Calculations on Ba5Mn5O14 (Ama2) with r2SCAN+U yield a spacing between the uppermost valence band and the next one of like spin of 0.00 eV.

With r2SCAN meta-GGA, we obtain for Sr2AgGaF8 (C2/m) an average partial charge on silver by Bader partitioning of 0.73 e, an average partial charge on strontium by Bader partitioning of 1.74 e, an average partial charge on gallium by Bader partitioning of 2.19 e and an average partial charge on fluorine by Bader partitioning of -0.80 e.

Calculations on Cr2Fe5 (I4/mmm) with r2SCAN meta-GGA yield a largest sphere-integrated spin magnetic moment of 2.83 μ_B.

Calculations on ordered Cd0.25Zn0.75S0.25Se0.75 (P3m1) (cell parameters taken from MgZn3SSe3) with HSE06 hybrid DFT yield a computed bandgap of 2.0 eV.